DFT results

PBEsol gives orthorhombic Cs3Rb3Cl3IBr2 (Cmm2) a unit cell volume (24 atoms) of 841.1 Å³. SevenNet-0 (machine-learned potential) predicts that tetragonal MoCo3 (I4/mmm) has a volume of the conventional unit cell of 93.32 Å³ and a number of atoms in the cell of 8. MACE-MPA-0 (machine-learned potential) gives Co3BiO8 (R-3m) a unit-cell volume (hexagonal axes) of 431.5 Å³ and a number of atoms in the cell of 36. PET-OMat-S (machine-learned potential) gives CuZnP (F-43m) a cell volume (Z = 4) of 182.6 Å³ and a volume per atom of 15.22 Å³. r²SCAN+rVV10 predicts that Tl2Sc2SnS6 (C2/m) has a unit cell volume (Z = 2) of 545.8 Å³ and a volume per atom of 24.81 Å³. LDA gives Fe2SnGe (P4/mmm) a unit cell volume (4 atoms) of 51.46 Å³. r²SCAN+U gives orthorhombic Ba3Cu2O5 (Immm) a volume of the unit cell (Z = 2) of 325.6 Å³. vdW-DF-cx gives AgAuBr2 (Pccm) a cell volume V (Z = 2) of 210.0 Å³ and a volume per atom of 26.25 Å³. PBEsol predicts that rhombohedral LaYAl2O6 (R32) has a conventional cell volume (hexagonal axes) of 317.8 Å³ and a number of formula units Z of 3. PBEsol predicts that tetragonal CuGaTe2 (P4/mmm) has a volume of the unit cell (Z = 1) of 87.57 Å³. r2SCAN gives KY(SO4)2 (R-3) a volume of the conventional unit cell (hexagonal axes, Z = 3) of 516.2 Å³ and a volume per atom of 14.34 Å³. HSE06 gives orthorhombic CsFeOSe (Ima2) a unit cell volume (Z = 4) of 406.6 Å³. r2SCAN gives vacancy-ordered double perovskite Cs2SnBr6 (Fm-3m) a unit cell volume of 1323 Å³ and a number of formula units Z of 4. r2SCAN predicts that tetragonal LaScSi (P4/nmm) has a conventional cell volume (Z = 2) of 153.4 Å³. PET-OMat-S (machine-learned potential) gives tetragonal CrAl3 (I4/mmm) (remark: not the ground state) a cell volume (Z = 2) of 115.9 Å³. r2SCAN predicts that orthorhombic Hg6ZnCd5Se4Te8 (Fmm2) has a unit-cell volume (Z = 4) of 3130 Å³ and a volume per atom of 32.61 Å³. r²SCAN+rVV10 gives monoclinic TaNb3As2P2 (Cm) a unit cell volume of 267.9 Å³ and a number of atoms in the cell of 16. rev-vdW-DF2 gives Hf4SSe6Te (P3m1) a unit cell volume (12 atoms) of 305.7 Å³ and a volume per atom of 25.48 Å³. r²SCAN+rVV10 predicts that tetragonal TaW3 (P4/mmm) has a unit cell volume of 65.28 Å³, a number of formula units Z of 1 and a volume per atom of 16.32 Å³. PET-OMat-S (machine-learned potential) predicts that orthorhombic ZrTi2N4 (Cmcm) has a unit cell volume of 294.3 Å³ and a number of atoms in the cell of 28. PBE+U predicts that hexagonal Cs2KNi3F9 (P6_3/mmc) has a volume of the unit cell (Z = 2) of 459.3 Å³. r2SCAN predicts that Ti4CSb2 (I4/mmm) has a unit cell volume of 242.2 Å³ and a number of formula units Z of 2. r²SCAN+D3(BJ) gives trigonal HfMo3S6Te2 (P3m1) a volume of the conventional unit cell of 246.4 Å³ and a number of formula units Z of 1. PBEsol gives Au2S (Pn-3m) a cell volume V (6 atoms) of 143.5 Å³.